formula & space group & theory & cell volume V [Å³] & number of atoms in the cell & volume per atom [Å³] \\
\hline
SrCaCdAsSb & Cmc2$_1$, #36 & DFT-r2SCAN & 591.5 & 20 & 29.58 \\